Simulation summary

Compound; Symmetry; Case; Method; Electronic heat capacity coefficient γ [mJ/(mol K²)]
TiS; P63/mmc; -1.2% uniaxial strain along [1-100]; PBEsol+DMFT; 4.154